Simulation summary

PbO (Fm-3m), on the lattice of BaO / DFT-HSE06 / computed band gap: 0.62 eV; vs measured: unstrained PbO (litharge (α, tetragonal), P4/nmm): band gap = 1.9 eV
KPbVO5 (C2/c) / DFT-HSE06 / computed band gap: 2.67 eV